* Ge3Sb2O9 in P63/m, valence-band holes: HSE06+SOC Seebeck coefficient S at T = 600 K and doping concentration 1e+18 cm⁻³ 646 μV K⁻¹, Seebeck coefficient S at T = 600 K and doping concentration 1e+19 cm⁻³ 448 μV K⁻¹, Seebeck coefficient S at T = 600 K and doping concentration 1e+20 cm⁻³ 255 μV K⁻¹, Seebeck coefficient S at T = 600 K and doping concentration 1e+21 cm⁻³ 93 μV K⁻¹
* Sc2Te3 in P21/m, holes: r²SCAN+SOC (remark: The undoped crystal's own electrons and holes change the coefficient by 10 μV/K or more up to 10¹⁸ per cm³ at 300 K, up to 10¹⁹ at 600 K and up to 10²⁰ at 900 K, and the second set's often at heavier doping and lower temperature too. Those values hang on the gap, and on giving electrons and holes the same relaxation time. r2SCAN usually makes a gap too narrow. HSE06 gives these bands a gap of 0.56 eV) Seebeck coefficient S at T = 600 K and doping concentration 1e+18 cm⁻³ 78 μV K⁻¹, Seebeck coefficient S at T = 600 K and doping concentration 1e+19 cm⁻³ 183 μV K⁻¹, Seebeck coefficient S at T = 600 K and doping concentration 1e+20 cm⁻³ 137 μV K⁻¹
* Na(H3PO4)(HSO4) in P21, conduction electrons: r²SCAN+SOC Seebeck coefficient S at T = 600 K and doping concentration 1e+18 cm⁻³ -502 μV K⁻¹, Seebeck coefficient S at T = 600 K and doping concentration 1e+19 cm⁻³ -306 μV K⁻¹, Seebeck coefficient S at T = 600 K and doping concentration 1e+20 cm⁻³ -130 μV K⁻¹
* Ba4BiInO8 in Cmmm, electrons: r²SCAN+SOC Seebeck coefficient S at T = 600 K and doping concentration 1e+18 cm⁻³ -517 μV K⁻¹, Seebeck coefficient S at T = 600 K and doping concentration 1e+19 cm⁻³ -322 μV K⁻¹, Seebeck coefficient S at T = 600 K and doping concentration 1e+20 cm⁻³ -145 μV K⁻¹, Seebeck coefficient S at T = 600 K and doping concentration 1e+21 cm⁻³ -54 μV K⁻¹
* PdSeO4 in C2/c, conduction electrons: r²SCAN+SOC (remark: The undoped crystal's own electrons and holes change the coefficient by 10 μV/K or more up to 10¹⁸ per cm³ at 900 K, and the second set's often at heavier doping and lower temperature too. Those values hang on the gap, and on giving electrons and holes the same relaxation time. r2SCAN usually makes a gap too narrow. HSE06 gives these bands a gap of 3.26 eV) Seebeck coefficient S at T = 600 K and doping concentration 1e+18 cm⁻³ -818 μV K⁻¹, Seebeck coefficient S at T = 600 K and doping concentration 1e+19 cm⁻³ -620 μV K⁻¹, Seebeck coefficient S at T = 600 K and doping concentration 1e+20 cm⁻³ -421 μV K⁻¹, Seebeck coefficient S at T = 600 K and doping concentration 1e+21 cm⁻³ -225 μV K⁻¹
* SnGe3Te4 in R3m, holes: r²SCAN+SOC (remark: The undoped crystal's own electrons and holes change the coefficient by 10 μV/K or more up to 10¹⁸ per cm³ at 300 K, up to 10¹⁹ at 600 K and up to 10¹⁹ at 900 K, and the second set's often at heavier doping and lower temperature too. Those values hang on the gap, and on giving electrons and holes the same relaxation time. r2SCAN usually makes a gap too narrow. HSE06 gives these bands a gap of 0.17 eV) Seebeck coefficient S at T = 600 K and doping concentration 1e+18 cm⁻³ 65 μV K⁻¹, Seebeck coefficient S at T = 600 K and doping concentration 1e+19 cm⁻³ 189 μV K⁻¹, Seebeck coefficient S at T = 600 K and doping concentration 1e+20 cm⁻³ 172 μV K⁻¹
* barium molybdenum oxide Ba3MoO6 in R-3, valence-band holes: r²SCAN+SOC (remark: The holes are so heavy that they may hop rather than move in bands, which the calculation assumes) Seebeck coefficient S at T = 600 K and doping concentration 1e+18 cm⁻³ 844 μV K⁻¹, Seebeck coefficient S at T = 600 K and doping concentration 1e+19 cm⁻³ 646 μV K⁻¹, Seebeck coefficient S at T = 600 K and doping concentration 1e+20 cm⁻³ 448 μV K⁻¹, Seebeck coefficient S at T = 600 K and doping concentration 1e+21 cm⁻³ 251 μV K⁻¹
* magnesium hafnium oxide MgHf2O5 in Cmcm, valence-band holes: HSE06+SOC Seebeck coefficient S at T = 600 K and doping concentration 1e+18 cm⁻³ 715 μV K⁻¹, Seebeck coefficient S at T = 600 K and doping concentration 1e+19 cm⁻³ 516 μV K⁻¹, Seebeck coefficient S at T = 600 K and doping concentration 1e+20 cm⁻³ 320 μV K⁻¹, Seebeck coefficient S at T = 600 K and doping concentration 1e+21 cm⁻³ 142 μV K⁻¹
* β-Zr2O(PO4)2, valence-band holes: HSE06+SOC Seebeck coefficient S at T = 600 K and doping concentration 1e+18 cm⁻³ 771 μV K⁻¹, Seebeck coefficient S at T = 600 K and doping concentration 1e+19 cm⁻³ 573 μV K⁻¹, Seebeck coefficient S at T = 600 K and doping concentration 1e+20 cm⁻³ 375 μV K⁻¹, Seebeck coefficient S at T = 600 K and doping concentration 1e+21 cm⁻³ 186 μV K⁻¹
* ordered CdTe0.5Se0.25S0.25 in I-42m, conduction electrons: HSE06+SOC Seebeck coefficient S at T = 600 K and doping concentration 1e+18 cm⁻³ -315 μV K⁻¹, Seebeck coefficient S at T = 600 K and doping concentration 1e+19 cm⁻³ -140 μV K⁻¹, Seebeck coefficient S at T = 600 K and doping concentration 1e+20 cm⁻³ -45 μV K⁻¹
* gallium rhodium fluoride GaRhF6 in R-3, conduction electrons: HSE06+SOC Seebeck coefficient S at T = 600 K and doping concentration 1e+18 cm⁻³ -776 μV K⁻¹, Seebeck coefficient S at T = 600 K and doping concentration 1e+19 cm⁻³ -578 μV K⁻¹, Seebeck coefficient S at T = 600 K and doping concentration 1e+20 cm⁻³ -380 μV K⁻¹, Seebeck coefficient S at T = 600 K and doping concentration 1e+21 cm⁻³ -189 μV K⁻¹
* RbCaH3 in Pm-3m, holes: HSE06+SOC Seebeck coefficient S at T = 600 K and doping concentration 1e+18 cm⁻³ 864 μV K⁻¹, Seebeck coefficient S at T = 600 K and doping concentration 1e+19 cm⁻³ 666 μV K⁻¹, Seebeck coefficient S at T = 600 K and doping concentration 1e+20 cm⁻³ 468 μV K⁻¹, Seebeck coefficient S at T = 600 K and doping concentration 1e+21 cm⁻³ 272 μV K⁻¹
* lanthanum tin oxide La2SnO5 in Pbam, valence-band holes: r²SCAN+SOC Seebeck coefficient S at T = 600 K and doping concentration 1e+18 cm⁻³ 740 μV K⁻¹, Seebeck coefficient S at T = 600 K and doping concentration 1e+19 cm⁻³ 541 μV K⁻¹, Seebeck coefficient S at T = 600 K and doping concentration 1e+20 cm⁻³ 345 μV K⁻¹, Seebeck coefficient S at T = 600 K and doping concentration 1e+21 cm⁻³ 160 μV K⁻¹
* thallium copper tantalum sulfide TlCu2TaS4 in Ama2, valence-band holes: r²SCAN+SOC Seebeck coefficient S at T = 600 K and doping concentration 1e+18 cm⁻³ 730 μV K⁻¹, Seebeck coefficient S at T = 600 K and doping concentration 1e+19 cm⁻³ 532 μV K⁻¹, Seebeck coefficient S at T = 600 K and doping concentration 1e+20 cm⁻³ 335 μV K⁻¹, Seebeck coefficient S at T = 600 K and doping concentration 1e+21 cm⁻³ 146 μV K⁻¹
* RhBr3 in C2/m, electrons: HSE06+SOC Seebeck coefficient S at T = 600 K and doping concentration 1e+18 cm⁻³ -756 μV K⁻¹, Seebeck coefficient S at T = 600 K and doping concentration 1e+19 cm⁻³ -558 μV K⁻¹, Seebeck coefficient S at T = 600 K and doping concentration 1e+20 cm⁻³ -363 μV K⁻¹, Seebeck coefficient S at T = 600 K and doping concentration 1e+21 cm⁻³ -187 μV K⁻¹
* zirconium titanium tin oxide Zr2TiSnO8 in P2, conduction electrons: HSE06+SOC Seebeck coefficient S at T = 600 K and doping concentration 1e+18 cm⁻³ -750 μV K⁻¹, Seebeck coefficient S at T = 600 K and doping concentration 1e+19 cm⁻³ -552 μV K⁻¹, Seebeck coefficient S at T = 600 K and doping concentration 1e+20 cm⁻³ -354 μV K⁻¹, Seebeck coefficient S at T = 600 K and doping concentration 1e+21 cm⁻³ -161 μV K⁻¹
* bismuth titanium oxide Bi2Ti2O7 in C2/m, conduction electrons: HSE06+SOC Seebeck coefficient S at T = 600 K and doping concentration 1e+18 cm⁻³ -582 μV K⁻¹, Seebeck coefficient S at T = 600 K and doping concentration 1e+19 cm⁻³ -385 μV K⁻¹, Seebeck coefficient S at T = 600 K and doping concentration 1e+20 cm⁻³ -203 μV K⁻¹, Seebeck coefficient S at T = 600 K and doping concentration 1e+21 cm⁻³ -87 μV K⁻¹
* calcium indium oxide CaIn2O4 in Pnma, conduction electrons: HSE06+SOC Seebeck coefficient S at T = 600 K and doping concentration 1e+18 cm⁻³ -422 μV K⁻¹, Seebeck coefficient S at T = 600 K and doping concentration 1e+19 cm⁻³ -230 μV K⁻¹, Seebeck coefficient S at T = 600 K and doping concentration 1e+20 cm⁻³ -79 μV K⁻¹
* norsethite BaMg(CO3)2 in R-3c, valence-band holes: r²SCAN+SOC Seebeck coefficient S at T = 600 K and doping concentration 1e+18 cm⁻³ 722 μV K⁻¹, Seebeck coefficient S at T = 600 K and doping concentration 1e+19 cm⁻³ 524 μV K⁻¹, Seebeck coefficient S at T = 600 K and doping concentration 1e+20 cm⁻³ 327 μV K⁻¹, Seebeck coefficient S at T = 600 K and doping concentration 1e+21 cm⁻³ 148 μV K⁻¹
* K2PdF6 in P-3m1, holes: r²SCAN+SOC (remark: The holes are so heavy that they may hop rather than move in bands, which the calculation assumes) Seebeck coefficient S at T = 600 K and doping concentration 1e+18 cm⁻³ 840 μV K⁻¹, Seebeck coefficient S at T = 600 K and doping concentration 1e+19 cm⁻³ 641 μV K⁻¹, Seebeck coefficient S at T = 600 K and doping concentration 1e+20 cm⁻³ 443 μV K⁻¹, Seebeck coefficient S at T = 600 K and doping concentration 1e+21 cm⁻³ 242 μV K⁻¹
* lanthanum yttrium sulfide La3YS6 in R-3, conduction electrons: r²SCAN+SOC Seebeck coefficient S at T = 600 K and doping concentration 1e+18 cm⁻³ -736 μV K⁻¹, Seebeck coefficient S at T = 600 K and doping concentration 1e+19 cm⁻³ -537 μV K⁻¹, Seebeck coefficient S at T = 600 K and doping concentration 1e+20 cm⁻³ -338 μV K⁻¹, Seebeck coefficient S at T = 600 K and doping concentration 1e+21 cm⁻³ -134 μV K⁻¹
* 3R-MoS2, valence-band holes: r²SCAN+SOC (remark: The undoped crystal's own electrons and holes change the coefficient by 10 μV/K or more up to 10¹⁸ per cm³ at 900 K, and the second set's often at heavier doping and lower temperature too. Those values hang on the gap, and on giving electrons and holes the same relaxation time. r2SCAN usually makes a gap too narrow. HSE06 gives these bands a gap of 1.41 eV) Seebeck coefficient S at T = 600 K and doping concentration 1e+18 cm⁻³ 546 μV K⁻¹, Seebeck coefficient S at T = 600 K and doping concentration 1e+19 cm⁻³ 349 μV K⁻¹, Seebeck coefficient S at T = 600 K and doping concentration 1e+20 cm⁻³ 165 μV K⁻¹, Seebeck coefficient S at T = 600 K and doping concentration 1e+21 cm⁻³ 51 μV K⁻¹
* thallium oxide Tl2O in R-3m, conduction electrons: r²SCAN+SOC (remark: The undoped crystal's own electrons and holes change the coefficient by 10 μV/K or more up to 10¹⁸ per cm³ at 600 K and up to 10¹⁹ at 900 K, and the second set's often at heavier doping and lower temperature too. Those values hang on the gap, and on giving electrons and holes the same relaxation time. r2SCAN usually makes a gap too narrow. HSE06 gives these bands a gap of 0.89 eV) Seebeck coefficient S at T = 600 K and doping concentration 1e+18 cm⁻³ -527 μV K⁻¹, Seebeck coefficient S at T = 600 K and doping concentration 1e+19 cm⁻³ -349 μV K⁻¹, Seebeck coefficient S at T = 600 K and doping concentration 1e+20 cm⁻³ -169 μV K⁻¹, Seebeck coefficient S at T = 600 K and doping concentration 1e+21 cm⁻³ -58 μV K⁻¹
* Na2UW2O10 in P-1, electrons: HSE06+SOC (remark: The electrons are so heavy that they may hop rather than move in bands, which the calculation assumes) Seebeck coefficient S at T = 600 K and doping concentration 1e+18 cm⁻³ -795 μV K⁻¹, Seebeck coefficient S at T = 600 K and doping concentration 1e+19 cm⁻³ -596 μV K⁻¹, Seebeck coefficient S at T = 600 K and doping concentration 1e+20 cm⁻³ -397 μV K⁻¹, Seebeck coefficient S at T = 600 K and doping concentration 1e+21 cm⁻³ -193 μV K⁻¹
* NH4AsO2 in P21/c, valence-band holes: r²SCAN+SOC Seebeck coefficient S at T = 600 K and doping concentration 1e+18 cm⁻³ 759 μV K⁻¹, Seebeck coefficient S at T = 600 K and doping concentration 1e+19 cm⁻³ 560 μV K⁻¹, Seebeck coefficient S at T = 600 K and doping concentration 1e+20 cm⁻³ 362 μV K⁻¹, Seebeck coefficient S at T = 600 K and doping concentration 1e+21 cm⁻³ 167 μV K⁻¹
* titanium antimonide TiSb2 in I4/mcm, conduction electrons: r²SCAN+SOC (remark: The undoped crystal's own electrons and holes change the coefficient by 10 μV/K or more up to 10²¹ per cm³ at 300 K, up to 10²¹ at 600 K and up to 10²¹ at 900 K, and the second set's often at heavier doping and lower temperature too. Those values hang on the overlap, and on giving electrons and holes the same relaxation time. HSE06 gives these bands no gap) Seebeck coefficient S at T = 600 K and doping concentration 1e+18 cm⁻³ -27 μV K⁻¹, Seebeck coefficient S at T = 600 K and doping concentration 1e+19 cm⁻³ -27 μV K⁻¹, Seebeck coefficient S at T = 600 K and doping concentration 1e+20 cm⁻³ -32 μV K⁻¹, Seebeck coefficient S at T = 600 K and doping concentration 1e+21 cm⁻³ -54 μV K⁻¹
* ordered Sr0.5Ca0.5O in I41/amd, conduction electrons: HSE06+SOC Seebeck coefficient S at T = 600 K and doping concentration 1e+18 cm⁻³ -597 μV K⁻¹, Seebeck coefficient S at T = 600 K and doping concentration 1e+19 cm⁻³ -401 μV K⁻¹, Seebeck coefficient S at T = 600 K and doping concentration 1e+20 cm⁻³ -218 μV K⁻¹, Seebeck coefficient S at T = 600 K and doping concentration 1e+21 cm⁻³ -74 μV K⁻¹
* lanthanum magnesium platinum oxide La2MgPtO6 in R-3, valence-band holes: r²SCAN+SOC Seebeck coefficient S at T = 600 K and doping concentration 1e+18 cm⁻³ 789 μV K⁻¹, Seebeck coefficient S at T = 600 K and doping concentration 1e+19 cm⁻³ 590 μV K⁻¹, Seebeck coefficient S at T = 600 K and doping concentration 1e+20 cm⁻³ 392 μV K⁻¹, Seebeck coefficient S at T = 600 K and doping concentration 1e+21 cm⁻³ 195 μV K⁻¹
* ordered Ba1.5Sr0.5NF in Cm, conduction electrons: r²SCAN+SOC Seebeck coefficient S at T = 600 K and doping concentration 1e+18 cm⁻³ -622 μV K⁻¹, Seebeck coefficient S at T = 600 K and doping concentration 1e+19 cm⁻³ -424 μV K⁻¹, Seebeck coefficient S at T = 600 K and doping concentration 1e+20 cm⁻³ -233 μV K⁻¹, Seebeck coefficient S at T = 600 K and doping concentration 1e+21 cm⁻³ -76 μV K⁻¹
* LiCl·H2O in Cmcm, conduction electrons: r²SCAN+SOC Seebeck coefficient S at T = 600 K and doping concentration 1e+18 cm⁻³ -488 μV K⁻¹, Seebeck coefficient S at T = 600 K and doping concentration 1e+19 cm⁻³ -293 μV K⁻¹, Seebeck coefficient S at T = 600 K and doping concentration 1e+20 cm⁻³ -120 μV K⁻¹
* barium bismuth niobium oxide BaBi2Nb2O9 in I4/mmm, valence-band holes: r²SCAN+SOC Seebeck coefficient S at T = 600 K and doping concentration 1e+18 cm⁻³ 726 μV K⁻¹, Seebeck coefficient S at T = 600 K and doping concentration 1e+19 cm⁻³ 528 μV K⁻¹, Seebeck coefficient S at T = 600 K and doping concentration 1e+20 cm⁻³ 330 μV K⁻¹, Seebeck coefficient S at T = 600 K and doping concentration 1e+21 cm⁻³ 142 μV K⁻¹
* yttrium tantalum oxide Y3TaO7 in P-1, conduction electrons: r²SCAN+SOC Seebeck coefficient S at T = 600 K and doping concentration 1e+18 cm⁻³ -713 μV K⁻¹, Seebeck coefficient S at T = 600 K and doping concentration 1e+19 cm⁻³ -515 μV K⁻¹, Seebeck coefficient S at T = 600 K and doping concentration 1e+20 cm⁻³ -317 μV K⁻¹, Seebeck coefficient S at T = 600 K and doping concentration 1e+21 cm⁻³ -126 μV K⁻¹